With DFT-LDA, we obtain for Be₂B₆O₁₁ [P1̄, triclinic] (compare: mixture) a volume in the local-density approximation of 6.94 Å³/atom and a LDA-calculated formation enthalpy ΔHf at 0 K of -2.817 eV atom⁻¹.